According to GGA-PBEsol, yttrium fluorosulfide (YSF) (P4/nmm, No. 129) has a unit cell volume of 112.4 Å³ and a number of formula units Z of 2.
According to GGA-PBEsol, Ga1 In1 N4 Sn1 Zn1 (Pm, No. 6) has a unit cell volume of 107.2 Å³, a number of atoms in the cell of 8 and a volume per atom of 13.40 Å³.
At the r²SCAN level, the lead cadmium uranium oxide PbCdUO6 (Cmmm, No. 65) shows a unit cell volume (36 atoms) of 516.2 Å³.
According to vdW-DF2, HgPb2ICl3 (Cm) has a unit cell volume of 548.7 Å³ and a number of atoms in the cell of 14.
According to r²SCAN+U, the rubidium calcium plutonium oxide Rb2CaPu3O12 (P-1, No. 2) has a unit cell volume of 307.1 Å³, a number of atoms in the cell of 18 and a volume per atom of 17.06 Å³.
According to PET-OMat-S (machine-learned potential), intermetallic PtAu3 (C2/m, No. 12) has a unit cell volume of 138.0 Å³ and a number of atoms in the cell of 8.
According to r²SCAN, Ge2 Na1 S4 Y1 (P2/m, No. 10) has a unit cell volume (Z = 1) of 168.9 Å³.
At the GGA-PBEsol level, the gallium aluminum antimonide Ga3Al2Sb5 (R3m, No. 160) shows a unit cell volume (hexagonal axes) of 866.2 Å³, a number of formula units Z of 3 and a volume per atom of 28.87 Å³.